Calculated properties

Sr2TeI2 in P-3m1
functional: r2SCAN+rVV10 shifted to the HSE06 gap
ordinary-ray index of refraction at a wavelength of 589 nm: 2.13
index of refraction along c at a wavelength of 589 nm: 2.11

W₂MoS₆ in P3m1, trigonal
functional: r2SCAN+rVV10 shifted to the HSE06 gap
ordinary-ray index of refraction at a wavelength of 589 nm: 4.43
index of refraction along c at a wavelength of 589 nm: 2.95

AgFe(SeO₄)₂ in C2/m, monoclinic
functional: r2SCAN+U shifted to the HSE06 gap
real part of the refractive index at 589 nm with the electric field 5° off the b axis: 1.97
refractive index at 589 nm for light polarized at 30° to a: 1.98
refractive index at 589 nm at 28° to the c axis: 2.09

LaInO3 in P63cm
functional: r2SCAN shifted to the HSE06 gap
ordinary-ray index of refraction at a wavelength of 589 nm: 2.04
index of refraction along c at a wavelength of 589 nm: 2.02

Cs₂VSe₃ in Cmcm, orthorhombic
functional: r2SCAN+rVV10 shifted to the HSE06 gap
na(589 nm): 2.55
refractive index n along [010] at λ = 589 nm: 2.79
index of refraction along c at a wavelength of 589 nm: 2.54

KMo₅O₁₃ in P2₁, monoclinic
functional: r2SCAN+U shifted to the HSE06 gap
refractive index at 589 nm at 16° to the c axis: 2.39
refractive index at 589 nm for light polarized at 33° to a: 2.64
refractive index n along [010] at λ = 589 nm: 2.67

Li₄PmTm₃Te₈ in R3̄m, rhombohedral
functional: r2SCAN+rVV10 shifted to the HSE06 gap
ordinary-ray index of refraction at a wavelength of 589 nm: 3.25
index of refraction along c at a wavelength of 589 nm: 2.97

Rb₂NiS₂ in Immm, orthorhombic
functional: r2SCAN+rVV10 shifted to the HSE06 gap
na(589 nm): 2.53
refractive index n along [010] at λ = 589 nm: 2.18
index of refraction along c at a wavelength of 589 nm: 1.96

CdO in P6₃/mmc, hexagonal
functional: r2SCAN shifted to the HSE06 gap
ordinary-ray index of refraction at a wavelength of 589 nm: 2.19
index of refraction along c at a wavelength of 589 nm: 2.45
lab value: CdO (monteponite (halite type), Fm-3m): refractive index = 2.49 (at 589 nm); CdO (rock salt): refractive index = 2.49

Sn₂(BF₄)F₃ in Pnma, orthorhombic
functional: r2SCAN+rVV10 shifted to the HSE06 gap
na(589 nm): 1.68
refractive index n along [010] at λ = 589 nm: 1.70
index of refraction along c at a wavelength of 589 nm: 1.69

Ba₂Cu₂VF₁₂ in P1̄, triclinic
functional: r2SCAN+U shifted to the HSE06 gap
refractive index at 589 nm at 44° to the c axis: 1.62
real part of the refractive index at 589 nm with the electric field 39° off the b axis: 1.64
refractive index at 589 nm for light polarized at 37° to a: 1.73

CaMn₅Cl₁₂ in C2/m, monoclinic
functional: r2SCAN+U+rVV10 shifted to the HSE06 gap
index of refraction at 589 nm for light polarized perpendicular to the ab-plane: 1.79
na(589 nm): 1.84
refractive index n along [010] at λ = 589 nm: 1.84